Compound	Symmetry	Method	Result
Ni₂CoThY₃KC₉	Pmn2₁, orthorhombic	DFT-r2SCAN	energy above the lowest-energy combination of other phases 67 meV per atom; cohesion energy 6.29 eV atom⁻¹; total DOS at the Fermi energy 0.24 per eV per atom
LiN	Immm, orthorhombic	DFT-r2SCAN	imaginary part of the interband dielectric function at 0.5 eV 4.7; imaginary part of the interband dielectric function at 0.75 eV 9.2; imaginary part of the interband dielectric function at 1 eV 12; imaginary part of the interband dielectric function at 1.25 eV 9.2; imaginary part of the interband dielectric function at 1.5 eV 11; imaginary part of the interband dielectric function at 2 eV 8.2